First-principles data

Calculations on tetragonal Mn$_{3}$FeAl$_{4}$ in P4/mmm with PBEsol+DMFT at 600 K with a fixed double counting yield a percentage of magnetic-ion-derived states at the poorer edge of the DMFT gap E$_{g}$, reported as 0 if E$_{g}$ is zero or set by a wide band of 0.00 %. Calculations on cubic ScIr$_{2}$In in Fm$\bar{3}$m with GGA-PBEsol yield an intrinsic resistivity at 300 K of 8.0 μΩ cm. Calculations on monoclinic metaboric acid in P2$_{1}$/c with r2SCAN+rVV10 yield a density ρ of 2.17 g/cm3, an energy relative to competing phases of -9 meV/atom and an energy of cohesion of 5.62 eV atom⁻¹. Measurements on HBO2 (P21/c) find a density of 2.045 g/cm³ (monoclinic, single crystal). With r²SCAN, we obtain for the Mössbauer signal from 57Fe nuclei in tetragonal HfTiFe$_{2}$ in P4/mmm a Fe IS vs. α-Fe of -0.21 mm/s and a Fe quadrupole splitting of -0.01 mm/s.